Calculated properties

## Ni15S32 [R-3, #148]
DFT-r2SCAN results
net spin moment: 0.05 μ_B/atom

## PuLiRbO3 [P21/m, #11]
DFT-r2SCAN results
net spin moment: 0.67 μ_B/atom